DFT results

compound	space group	system	functional	result
double perovskite tricalcium tungstate	-	-	hybrid DFT (HSE06)	calculated minimum direct band gap 4.98 eV; mass per unit volume 5.17 g/cc
L12 YPt3	Pm-3m	+1% biaxial strain in the (001) plane	DFT-PBEsol	mass per unit volume 16.55 g/cc; nearest-neighbor distance averaged over all atoms 2.871 angstrom; shortest Pt–neighbor distance in the first coordination shell 2.871 angstrom; distance from platinum to the furthest atom in its first coordination sphere 2.901 angstrom; lattice strain Δd/d$_{0}$ of the (001) planes -1.060 %
zinc-blende SiC(111) with CN bound to its Si face (strain −2.3%)	-	-	DFT-PBEsol	surface grafting energy 0.397 eV per site
Ca2H3Br	P-3m1	-	r2SCANh	heat of formation -1.10 eV/atom